DFT results

rhombohedral Ga2O3(0001) on fcc Pd(111) | r2SCAN+rVV10 (remark: an idealized interface; this method failed its lab check) | inverse interface capacitance with relaxed ions -0.8 m²/F | added equivalent oxide thickness with relaxed ions -0.3 Å
Pnma YScO3(110) on P63/mmc Ru(10-11) | r2SCAN+rVV10 (remark: an idealized interface; this method failed its lab check) | inverse interface capacitance with relaxed ions 0.9 m²/F | added equivalent oxide thickness with relaxed ions 0.3 Å
epitaxial SrZr0.75Ti0.25O3 on Ge(001), with 0 added O atoms | r2SCAN+rVV10 (remark: it rests on a soft mode; an idealized interface; not checked against measurements) | inverse interface capacitance with relaxed ions 8.0 m²/F | added equivalent oxide thickness with relaxed ions 2.8 Å
TiO2(101) [P4_2/mnm] on fcc Pt(111), which rearranged | r2SCAN+rVV10 (remark: it rests on a soft mode; an idealized interface; this method failed its lab check) | inverse interface capacitance with relaxed ions 0.1 m²/F | added equivalent oxide thickness with relaxed ions 0.1 Å